Li3Sc2AlS6 [C2/m]
functional: DFT (r2SCAN)
electronic band gap at the r2SCAN level without SOC: 2.01 eV

wolframite-type TaScO4
functional: DFT (r2SCAN)
electronic band gap at the r2SCAN level without SOC: 4.66 eV